With SevenNet-0 (machine-learned potential), we obtain for V6CrRu (P4/mmm) a volume of the unit cell of 104.4 Å³ and a number of atoms in the cell of 8.

Calculations on AlAu₂Hf (Fm-3m, cubic) with optB88-vdW yield a volume of the unit cell (Z = 4) of 289.0 Å³.

Calculations on BaLi₇Zn₂ (R3m, rhombohedral) with DFT-r2SCAN yield a volume of the unit cell (hexagonal axes) of 672.0 Å³, a number of atoms in the cell of 30 and a volume per atom of 22.40 Å³.

With DFT-r2SCAN, we obtain for BrILi₂ (P4/mmm, tetragonal) a volume of the unit cell (4 atoms) of 97.18 Å³ and a volume per atom of 24.30 Å³.

Calculations on BaBiClO₂ (Cmcm, orthorhombic) with DFT-r2SCAN yield a volume of the unit cell of 441.8 Å³, a number of atoms in the cell of 20 and a volume per atom of 22.09 Å³.

Calculations on BaCa2O3 (Pmma) with DFT-r2SCAN yield a volume of the unit cell (72 atoms) of 1161 Å³.

Calculations on GeNbTe₄ (Cmc2₁, orthorhombic) with r²SCAN+D3(BJ) yield a volume of the unit cell of 670.5 Å³, a number of formula units Z of 4 and a volume per atom of 27.94 Å³.

Calculations on CeAl2 (Fd-3m) with r²SCAN+D3 yield a volume of the unit cell (Z = 8) of 499.2 Å³.

With SCAN, we obtain for CsKTe (P6₃, hexagonal) a volume of the unit cell of 1911 Å³ and a number of formula units Z of 14.

Calculations on Ba5P4 (Cmce) with r²SCAN+rVV10 yield a volume of the unit cell of 1162 Å³, a number of atoms in the cell of 36 and a volume per atom of 32.29 Å³.

Calculations on BNi₃ (I-42m, tetragonal) with DFT-r2SCAN yield a volume of the unit cell (32 atoms) of 289.8 Å³.

Calculations on AgAuK₄Sb₂ (C2/m, monoclinic) with DFT-PBE yield a volume of the unit cell (Z = 2) of 560.7 Å³.